First-principles data

r2SCAN predicts that Ba$_{3}$Ag$_{4}$Al$_{4}$ (space group I$\bar{4}$3m, #217) has a partial DOS of Ba 5d states at E$_{F}$ per eV and Ba atom of 1.66, a partial DOS of Ag 4d states at E$_{F}$ per eV and Ag atom of 0.084 and a partial DOS of Al 3p states at E$_{F}$ per eV and Al atom of 0.94.
r²SCAN+rVV10 gives Cs$_{3}$Eu$_{4}$Cl$_{12}$ (space group Im$\bar{3}$, #204) a principal component of the electric field gradient at the cesium site of -3.99 ×10²¹ V/m², an electric field gradient asymmetry η at the cesium nucleus of 0.64, an absolute value of eQV_zz/h at the cesium nucleus of 0.331 MHz, a highest zero-field quadrupole resonance frequency of the Cs nuclei of 0.068 MHz, a principal component of the electric field gradient at the europium site of 4.23 ×10²¹ V/m² and an electric field gradient asymmetry η at the europium nucleus of 0.00.
r²SCAN with spin–orbit coupling gives VNi7Sb2As2 (space group I4/mmm) a spin magnetization μ₀M of 0.05 T.
r²SCAN+rVV10 predicts that La$_{6}$Sb$_{3}$As$_{2}$Se (space group C2/m, #12) has a plasma energy of 2.67 eV, a Fermi-surface rms average of v$_{F}$ of 6.21 ×10⁵ m/s, a ρ·λ of 43.4 ×10⁻¹⁶ Ω m², a lowest free-carrier plasma energy of 2.50 eV, a max. plasma freq. of 2.78 eV and a figure of merit ρλ along the optimal transport axis of 39.4 ×10⁻¹⁶ Ω m².